DFT results

ZnMnCr4Se8 [F-43m] by r2SCAN => mean Mn spin moment together with the spin it induces in its surroundings 5 μ_B, mean Cr spin moment together with the spin it induces in its surroundings 3 μ_B
CsMn(CO₃)₂ [P1̄, no. 2] by r2SCAN+U => mean Mn spin moment together with the spin it induces in its surroundings 4 μ_B
CuSnSbO₆ [P4₂nm, no. 102] by r2SCAN => mean Cu spin moment together with the spin it induces in its surroundings 1.91 μ_B
NiAs-type NiSe by r2SCAN => mean Ni spin moment together with the spin it induces in its surroundings 1.33 μ_B